Calculated properties

GGA-PBEsol predicts that monoclinic Ge3Hg3Se5Te (space group No. 12) has a unit cell volume of 550.4 Å³ and a number of formula units Z of 2.
r²SCAN gives orthorhombic SrNiPt2Al2 (space group No. 65) a unit cell volume (12 atoms) of 207.6 Å³ and a volume per atom of 17.30 Å³.
SevenNet-l3i5 (machine-learned potential) predicts that monoclinic Ba5Bi2O2 (space group No. 12) has a unit cell volume (18 atoms) of 645.5 Å³.
r²SCAN gives tetragonal MnRu2PtNi4 (space group No. 123) (remark: doubtful) a unit cell volume (Z = 1) of 101.2 Å³.